According to r2SCAN, monoclinic Cu2ZnSiTe2Se2 (space group C2, no. 5) has a hole effective mass at 20 degrees from the direction perpendicular to the ab plane of 0.53 m₀, a b-axis hole effective mass of 0.61 m₀ and a m* of holes at 20° from the a-axis of 0.86 m₀.